First-principles data

monoclinic SnPbSi2O8 (#10) | GGA-PBEsol (remark: doubtful) | average high-frequency dielectric constant: 4.991 | orientationally averaged refractive index in the long-wavelength limit: 2.234
monoclinic CoPtS4 (#10) | r2SCAN+rVV10 | DOS at E_F with SOC: 0.24 per eV per atom | spin-orbit-corrected cohesive energy E_coh: 4.19 eV/atom
orthorhombic CoPt2 (#62) | r²SCAN | cell volume per atom: 14.1 Å3/atom
hexagonal La6IrSn2 (#189) | r²SCAN | cell volume per atom: 31.8 Å3/atom
TlSrYCl6 (P-31c) | r2SCAN+rVV10 | conduction-band effective mass: 1.80 m₀
triclinic Fe9O10 (#2) | spin-polarised G0W0@HSE06 (with PBEsol+U's spin-orbit coupling added) | CBM spin splitting (G0W0+SOC, HSE06 starting point): 0.91 eV | E_g (HSE06+G0W0+SOC): 1.61 eV | HSE06+G0W0+SOC energy of the lowest empty d level relative to the conduction band minimum: 0.00 eV
cinnabar (mercury(II) sulfide) (#154), F-on-S substitution (F(S)) | r2SCAN+rVV10 with HSE06 band edges | ZPL of the conduction-band-to-defect transition (initial charge state 0): 1.35 eV | relaxation energy E_rel (electron capture, initial charge 0): 1.23 eV | mean energy of the phonons coupled to electron capture by a center of charge 0: 5 meV | lower bound on the HR factor for electron capture at charge 0: 247.7 | classical barrier for nonradiative electron capture in the 0 charge state: 0.00 eV
orthorhombic Mg2Pt2In (#71) | r²SCAN | plasma frequency: 6.34 eV | Fermi-surface rms average of v_F: 10.1 ×10⁵ m/s | bulk resistivity × electron mean free path: 12.8 ×10⁻¹⁶ Ω m² | ħω_p,min: 4.79 eV | highest plasma frequency ω_p in any direction: 7.99 eV | ρλ product along the best axis: 8.21 ×10⁻¹⁶ Ω m²